Computed values

Formula  Symmetry  Functional  Result  measured
orthorhombic BaNd2NiO5  Immm  r²SCAN+U shifted to the HSE06 gap  zero-frequency electronic refractive index 2.05; ε∞ 4.21; n(589 nm) 2.10; static electronic birefringence 0.043; birefringence at 589 nm 0.047; constringence 32  -
monoclinic Ca2CuRuO6  C2  r²SCAN shifted to the HSE06 gap  zero-frequency electronic refractive index 3.33; ε∞ 11.1; n(589 nm) 2.59; static electronic birefringence 0.089; birefringence at 589 nm 0.954; lowest photon energy with direct absorption coefficient α_dir ≥ 1 μm⁻¹ 1.42 eV  -
monoclinic Sr2CoScO5  P2_1  r²SCAN+U shifted to the HSE06 gap  zero-frequency electronic refractive index 2.00; ε∞ 4.01; n(589 nm) 2.07; static electronic birefringence 0.032; birefringence at 589 nm 0.040; constringence 18  -
trigonal CaErInCl6  P-31c  r²SCAN+rVV10 shifted to the HSE06 gap  zero-frequency electronic refractive index 1.79; ε∞ 3.21; n(589 nm) 1.84; static electronic birefringence 0.007; birefringence at 589 nm 0.005; constringence 24  -
beta-NaLiSO4  P31c  r²SCAN shifted to the HSE06 gap  zero-frequency electronic refractive index 1.53; ε∞ 2.33; n(589 nm) 1.54; static electronic birefringence 0.004; birefringence at 589 nm 0.004; constringence 87  refractive index 1.49 (trigonal 3m, in the basal plane)
monoclinic Rb2PmTbO4  P2/m  r²SCAN shifted to the HSE06 gap  zero-frequency electronic refractive index 1.84; ε∞ 3.40; n(589 nm) 1.88; static electronic birefringence 0.074; birefringence at 589 nm 0.080; constringence 38  -
monoclinic KPb2UCl8  P2/m  r²SCAN+U shifted to the HSE06 gap  zero-frequency electronic refractive index 1.84; ε∞ 3.38; n(589 nm) 1.92; static electronic birefringence 0.053; birefringence at 589 nm 0.064; lowest photon energy with direct absorption coefficient α_dir ≥ 1 μm⁻¹ 2.53 eV  -
trigonal CsTlUBr6  P-31c  r²SCAN+U shifted to the HSE06 gap  zero-frequency electronic refractive index 1.72; ε∞ 2.97; n(589 nm) 1.77; static electronic birefringence 0.039; birefringence at 589 nm 0.047; constringence 24  -
CsIn2Cl3  Pmc21  r²SCAN+rVV10 shifted to the HSE06 gap  zero-frequency electronic refractive index 2.16; ε∞ 4.66; n(589 nm) 2.36; static electronic birefringence 0.179; birefringence at 589 nm 0.297; lowest photon energy with direct absorption coefficient α_dir ≥ 1 μm⁻¹ 2.91 eV  -
orthorhombic Ba2BePuS5  Cmc2_1  r²SCAN+rVV10 shifted to the HSE06 gap  zero-frequency electronic refractive index 2.42; ε∞ 5.85; n(589 nm) 2.54; static electronic birefringence 0.219; birefringence at 589 nm 0.237; lowest photon energy with direct absorption coefficient α_dir ≥ 1 μm⁻¹ 1.70 eV  -
orthorhombic PuOBr2  Immm  r²SCAN+rVV10 shifted to the HSE06 gap  zero-frequency electronic refractive index 2.06; ε∞ 4.26; n(589 nm) 2.18; static electronic birefringence 0.306; birefringence at 589 nm 0.450; lowest photon energy with direct absorption coefficient α_dir ≥ 1 μm⁻¹ 2.80 eV  -
monoclinic K3Ce2YS6  C2/m  r²SCAN+rVV10 shifted to the HSE06 gap  zero-frequency electronic refractive index 2.00; ε∞ 4.02; n(589 nm) 2.06; static electronic birefringence 0.097; birefringence at 589 nm 0.115; constringence 23  -